Calculated properties

r2SCAN+rVV10 gives glassy Ge–Sb–S (31 at.% Ge, 11 at.% Sb and 58 at.% S) (remark: a learned potential made the glass; this method failed its lab check; its conductivities tend to be low) a Allen-Feldman thermal conductivity (100 K) of 0.173 W/(m K), a Allen-Feldman thermal conductivity (150 K) of 0.193 W/(m K), a Allen-Feldman thermal conductivity (200 K) of 0.203 W/(m K), a Allen-Feldman thermal conductivity (250 K) of 0.208 W/(m K), a Allen-Feldman thermal conductivity (400 K) of 0.216 W/(m K) and a Allen-Feldman thermal conductivity (500 K) of 0.217 W/(m K).
r2SCAN+rVV10 gives glassy Al-Sr-La-O-N (cation ratio Al:Sr:La = 75:15:10, N/(N+O) = 0.36) (remark: a learned potential made the glass; this method failed its lab check; its conductivities tend to be low) a Allen-Feldman thermal conductivity (600 K) of 1.15 W/(m K).
r2SCAN+rVV10 gives glassy In/Sn-doped ZnO (13 cation % In and 8 cation % Sn) (remark: a learned potential made the glass; this method failed its lab check; its conductivities tend to be low) a Allen-Feldman thermal conductivity (100 K) of 0.477 W/(m K), a Allen-Feldman thermal conductivity (150 K) of 0.612 W/(m K), a Allen-Feldman thermal conductivity (200 K) of 0.701 W/(m K), a Allen-Feldman thermal conductivity (250 K) of 0.762 W/(m K), a Allen-Feldman thermal conductivity (400 K) of 0.851 W/(m K) and a Allen-Feldman thermal conductivity (500 K) of 0.877 W/(m K).
r2SCAN+rVV10 gives glassy Ge–Sb–Te–Se (14 at.% Ge, 18 at.% Sb, 51 at.% Te and 17 at.% Se) (remark: a learned potential made the glass; this method failed its lab check; its conductivities tend to be low) a Allen-Feldman thermal conductivity (600 K) of 0.136 W/(m K).